Calculated properties

* BaCa2As2 (space group P-3m1): r2SCAN+rVV10, harmonic lowest optical phonon at Γ (negative if imaginary) by r2SCAN 80 cm⁻¹, highest phonon at Γ without the LO shift by r2SCAN 211 cm⁻¹, lowest phonon among the waves that double the cell (negative if imaginary) by r2SCAN 50 cm⁻¹, most imaginary phonon (negative, or 0 if there is none) by r2SCAN 0 cm⁻¹, top of the phonon spectrum by r2SCAN 242 cm⁻¹, mean phonon frequency by r2SCAN 136 cm⁻¹
* GdLuO3 (space group Cm): hybrid DFT (HSE06) calculated least direct gap 5.40 eV